Calculated properties

| compound | symmetry | functional | refractive index at long wavelengths | electronic permittivity | refractive index at 589 nm | birefringence at long wavelengths | birefringence at 589 nm | onset of direct absorption at 1 per μm [eV] |
|---|---|---|---|---|---|---|---|---|
| AgBiPdS3 | P212121 | r²SCAN shifted to the HSE06 gap | 3.40 | 11.6 | 3.95 | 0.456 | 1.219 | 1.57 |